Simulation summary

Calculations on Ni3Ga3Ge [R-3m] with r²SCAN yield a total magnetic moment per formula unit of 0.00 μB.
With r²SCAN, we obtain for W2TcBe3 [P63/mmc] a total magnetic moment of 0.00 μB per formula unit.